Computed values

Compound, Space group, Functional, Remark, Result
InGa2N3, "Imm2, #44", GGA-PBEsol, -, unit cell volume 151.2 Å³; number of formula units Z 2; volume per atom 12.60 Å³
FeMnPtAu5, "Pmm2, #25", r²SCAN, -, conventional cell volume 131.7 Å³; number of atoms in the cell 8
RbAuH2, "R-3m, #166", r²SCAN+D3(BJ), -, "unit cell volume (hexagonal axes, 12 atoms) 287.9 Å³"
La2PdAuSi4, "Amm2, #38", MACE-MPA-0 (machine-learned potential), -, volume of the unit cell 328.3 Å³; number of atoms in the cell 16
Nb2O5, Pnma, r²SCAN, -, unit cell volume (Z = 4) 393.8 Å³
roquesite (copper indium sulfide), -, revPBE, -, volume of the unit cell (16 atoms) 359.0 Å³
orthorhombic tridymite (silica), "C2221, #20", GGA-PBEsol, -, conventional cell volume 369.1 Å³; number of formula units Z 8
FrScSe2, "R-3m, #166", GGA-PBEsol, -, unit cell volume (hexagonal axes) 345.6 Å³; number of atoms in the cell 12; volume per atom 28.80 Å³
NaRh4SbAs2, "P4/mmm, #123", r²SCAN, -, unit-cell volume (Z = 1) 141.7 Å³
α-manganese selenide, "Fm-3m, #225", AM05, not the ground state, cell volume V (8 atoms) 148.5 Å³; volume per atom 18.56 Å³
VWS3Se, "P3m1, #156", PBE+D3(BJ), -, unit cell volume (Z = 1) 105.8 Å³
Cs2NaTa3O9, "P-3m1, #164", LDA, -, cell volume V (15 atoms) 195.5 Å³; volume per atom 13.03 Å³
PbCdSeTe, "R3m, #160", PET-OMat-S (machine-learned potential), -, "volume of the conventional unit cell (hexagonal axes, Z = 3) 351.7 Å³"
SrMg2Al, Cmcm, r²SCAN, -, unit cell volume (Z = 4) 440.2 Å³
K3H2F, "P-3m1, #164", SevenNet-0 (machine-learned potential), -, unit-cell volume (6 atoms) 130.9 Å³
SrHfO3 (strontium hafnate), "Imma, #74", LAK, -, volume of the conventional unit cell 276.8 Å³; number of atoms in the cell 20